First-principles data

When Sn3BaO4 (space group P-62c) is calculated with DFT-r2SCAN (remark: with spin-orbit coupling), the signed distance to the hull of all other phases (positive above) is 32 meV per atom. We ran r²SCAN+rVV10 on ScAuMgSiS4 (space group P1) and found that its signed distance to the hull of all other phases (positive above) is 77 meV per atom and its DOS at EF is 0.05 per eV per atom. When Cr4Nb2C3 (space group P4/nmm) is calculated with DFT-r2SCAN, the signed distance to the hull of all other phases (positive above) is 63 meV per atom, the atomisation energy per atom is 5.74 eV per atom and the DOS at EF is 0.20 per eV per atom. When zinc blende Sn0.5Ge0.5 is calculated with DFT-r2SCAN (remark: with spin-orbit coupling), the signed distance to the hull of all other phases (positive above) is 31 meV per atom. When Cu2SrSb2 (space group P4/nmm) is calculated with r²SCAN+rVV10, the signed distance to the hull of all other phases (positive above) is -10 meV per atom and the DOS at EF is 0.28 per eV per atom. We ran r²SCAN+rVV10 on Y3GeTaCl5 (space group P2_1/m) and found that its signed distance to the hull of all other phases (positive above) is 87 meV per atom, its atomisation energy per atom is 5.17 eV per atom and its DOS at EF is 0.14 per eV per atom. When Bi31LuCa16O64 (space group Cm) is calculated with r²SCAN+rVV10 (remark: with spin-orbit coupling), the signed distance to the hull of all other phases (positive above) is 42 meV per atom. We ran vdW-DF3-opt2 on AsP6 (space group P2) and found that its signed distance to the hull of all other phases (positive above) is 39 meV per atom. We ran r²SCAN+rVV10 on Ni3GeS5 (space group P-3m1) and found that its signed distance to the hull of all other phases (positive above) is 22 meV per atom.